Calculated properties

| compound | space group | theory | remark | result |
|---|---|---|---|---|
| Ba3Hf2O7 | I4/mmm | DFT (r2SCAN) | no self-trapped carrier was found | self-trapping energy E_ST for electrons 0.00 eV; self-trapping energy E_ST of an electron polaron on a metal or metalloid atom 0.00 eV |
| tetragonal CsPb2Cl5 | - | r2SCAN+rVV10 | - | self-trapping energy E_ST for electrons 0.71 eV; energy of the self-trapped electron level below the conduction band edge 2.18 eV |
| K3VO4 | P2_13 | DFT (r2SCAN) | - | self-trapping energy E_ST for electrons 1.23 eV; energy of the self-trapped electron level below the conduction band edge 2.59 eV; self-trapping energy E_ST of an electron polaron on a metal or metalloid atom 1.23 eV |